First-principles data

Task: estimate the r2SCAN+rVV10 result for C20H20Cl2N2O4 (#2).
Answer: compression modulus 15 GPa

Task: estimate the r2SCAN+rVV10 result for YAgTe2 (#113).
Answer: compression modulus 47 GPa

Q: What does PBEsol give for Ti3Zn2Si (P4/mmm)?
A: The compression modulus is 129 GPa.

Task: estimate the r2SCAN result for Eu3AuO6 (P-1).
Answer: compression modulus 129 GPa

Q: What does r2SCAN+rVV10 give for Cu2GeTe2Se (Imm2)?
A: The compression modulus is 62 GPa.

Q: What does r2SCAN give for TbBi2O4I (#123)?
A: The compression modulus is 73 GPa.

Task: estimate the r2SCAN result for KCu2H3Se2O10 (#12).
Answer: compression modulus 53 GPa

Q: What does r2SCAN give for BeBCN3 (#176)?
A: The compression modulus is 115 GPa.

Task: estimate the r2SCAN result for Li3Nb4O12 (P1).
Answer: compression modulus 97 GPa

Q: What does r2SCAN give for ZnSc4Se3 (#65)?
A: The compression modulus is 80 GPa.

Q: What does r2SCAN give for La3BiO6 (#14)?
A: The compression modulus is 51 GPa.

Task: estimate the SevenNet-0 (machine-learned potential) result for NiSn2 (#225).
Answer: compression modulus 77 GPa

Task: estimate the r2SCAN result for TiGa6 (#194).
Answer: compression modulus 90 GPa

Task: estimate the MACE-MPA-0 (machine-learned potential) result for RhIn2 (#140).
Answer: compression modulus 72 GPa

Task: estimate the r2SCAN result for CoMn4FeN4 (#65).
Answer: compression modulus 146 GPa

Q: What does r2SCAN give for MnCu4Sn (#216)?
A: The compression modulus is 126 GPa.

Q: What does r2SCAN+rVV10 give for Ag2Cu2TiS4 (#121)?
A: The compression modulus is 69 GPa.

Q: What does r2SCAN+U give for BeAl2TiO6 (#62)?
A: The compression modulus is 231 GPa.

Task: estimate the PET-OMat-S (machine-learned potential) result for Zr4PdAu (#123).
Answer: compression modulus 114 GPa

Q: What does PET-OMAD-S (machine-learned potential) give for Hf4C2SiSn (#187)?
A: The compression modulus is 146 GPa.

Q: What does r2SCAN give for Nb3Mo3Al2 (#155)?
A: The compression modulus is 199 GPa.

Task: estimate the PBEsol result for TaIrPtNi (#47).
Answer: compression modulus 295 GPa

Task: estimate the r2SCAN+rVV10 result for ZnAl2Se4 (Fd-3m).
Answer: compression modulus 78 GPa
When ZnAl2Se4 (defect chalcopyrite, I-4) is measured, the bulk modulus is 43.7 GPa (second-order Birch-Murnaghan fit, high-pressure X-ray diffraction).

Q: What does r2SCAN give for CaAuIn (P-62m)?
A: The compression modulus is 63 GPa.

Q: What does r2SCAN give for Ca8ZnGa2 (#12)?
A: The compression modulus is 26 GPa.

Task: estimate the r2SCAN result for Ca2Rh3Bi (R-3m).
Answer: compression modulus 110 GPa

Task: estimate the PET-OMat-S (machine-learned potential) result for MgHgS2 (#33).
Answer: compression modulus 53 GPa

Q: What does r2SCAN give for pyrite-type magnesium dioxide?
A: The compression modulus is 146 GPa.

Q: What does PET-OMAD-S (machine-learned potential) give for fcc iridium?
A: The compression modulus is 386 GPa.
Measurements on it find a bulk modulus of 370 GPa (fcc).

Task: estimate the r2SCAN+rVV10 result for ZnIn5O8 (#216).
Answer: compression modulus 155 GPa

Q: What does SevenNet-0 (machine-learned potential) give for Sr4ZrPb3O12 (#2)?
A: The compression modulus is 111 GPa.

Q: What does r2SCAN+rVV10 give for hexagonal GST-124 (#166)?
A: The compression modulus is 34 GPa.